[r2SCAN+rVV10] SrNi2ZnF8 in Cmmm: volume of the conventional unit cell (24 atoms) = 308.5 Å³
[DFT (PBEsol)] SrIrPdGa2 in I-4m2: unit cell volume = 189.6 Å³, number of atoms in the cell = 10
[DFT (PBE)] Sn2CGe in P-4m2: volume of the conventional unit cell (4 atoms) = 90.39 Å³, volume per atom = 22.60 Å³
[PBE+D3(BJ)] GeSi2O6 in C222: volume of the unit cell = 263.6 Å³, number of atoms in the cell = 18
[r2SCAN meta-GGA] BaPtIn6 in P4/mmm: unit cell volume = 212.0 Å³, number of formula units Z = 1
[DFT-LDA] MgZrTiO5 in Cmc21: volume of the conventional unit cell (Z = 4) = 385.0 Å³
[DFT (PBEsol)] ZrTa2C3 in P-3m1: unit cell volume = 68.86 Å³, number of atoms in the cell = 6, volume per atom = 11.48 Å³
[DFT (PBEsol)] Ba2RhNbO6 in Fm-3m: unit cell volume = 518.5 Å³, number of formula units Z = 4, volume per atom = 12.96 Å³
[r2SCAN meta-GGA] PtTlAs in P2_13: volume of the conventional unit cell (12 atoms) = 265.6 Å³, volume per atom = 22.13 Å³
[DFT (PBEsol)] MoNbAg2Al4 in Pmm2: conventional cell volume = 127.3 Å³, number of atoms in the cell = 8, volume per atom = 15.91 Å³
[DFT (PBEsol)] Ba3Zn2Sn4 in C2/m: cell volume V (Z = 2) = 567.0 Å³
[r2SCAN meta-GGA] K3MnCrO8 in R3m: unit-cell volume (hexagonal axes) = 606.5 Å³, number of atoms in the cell = 39
[r2SCAN meta-GGA] Pt2CuAl in P4/mmm: volume of the conventional unit cell = 55.00 Å³, number of formula units Z = 1
[r2SCAN+rVV10] GaSb in R-3m: unit cell volume (hexagonal axes, Z = 6) = 343.9 Å³
[r2SCAN+U] praseodymium cobaltate in R-3c: unit-cell volume (hexagonal axes, 30 atoms) = 329.4 Å³
[GFN1-xTB (tight binding)] GaAl5As6 in C222: cell volume (Z = 2) = 529.5 Å³, volume per atom = 22.06 Å³
[DFT (PBEsol)] Ti5Sn3 in P63/mcm: cell volume (Z = 2) = 295.4 Å³
[Stillinger-Weber (force field)] HgZn3S3Te in Cm: volume of the unit cell = 369.2 Å³, number of formula units Z = 2, volume per atom = 23.08 Å³
[r2SCAN+rVV10] La2IrAs in I4_1/amd: cell volume V (Z = 4) = 437.6 Å³
[r2SCAN meta-GGA] erbium rhodium boride in Ccce: unit-cell volume (108 atoms) = 1242 Å³, volume per atom = 11.50 Å³
[rSCAN] TiW2NbO8 in Pmmm: volume of the conventional unit cell = 133.1 Å³, number of formula units Z = 1
[r2SCAN+U] NiMnO2F2 in P2/c: cell volume = 121.3 Å³, number of atoms in the cell = 12, volume per atom = 10.11 Å³
[r2SCAN meta-GGA] C15 ZrCr2: cell volume (24 atoms) = 359.2 Å³
[MACE-MPA-0 (machine-learned potential)] Li4TaCo3O8 in R-3m: volume of the conventional unit cell (hexagonal axes) = 462.6 Å³, number of formula units Z = 3, volume per atom = 9.638 Å³
[DFT (PBEsol)] HfRh6Ga in P4/mmm: unit-cell volume (8 atoms) = 113.8 Å³
[r2SCAN meta-GGA] TaRh3Si in P2/m: unit cell volume = 281.8 Å³, number of atoms in the cell = 20
[r2SCAN meta-GGA] ZnHfN2 in I4_1/amd: unit cell volume = 180.5 Å³, number of formula units Z = 4
[r2SCAN+rVV10] KMn4As3 in P4/mmm: unit cell volume = 171.8 Å³, number of atoms in the cell = 8, volume per atom = 21.47 Å³
[DFT (PBEsol)] Mg2Au2Ga in P4/mbm: unit cell volume (10 atoms) = 184.5 Å³
[AM05] ZrNiGeSi in Pmn2_1: volume of the unit cell = 117.9 Å³, number of atoms in the cell = 8, volume per atom = 14.74 Å³
[HSE06 hybrid DFT] Fe3GaZn2 in P6/mmm (remark: not the ground state): unit cell volume (6 atoms) = 98.31 Å³
[EAM (force field)] Fe5Ni3Pt2 in R-3m: unit cell volume (hexagonal axes) = 349.4 Å³, number of formula units Z = 3, volume per atom = 11.65 Å³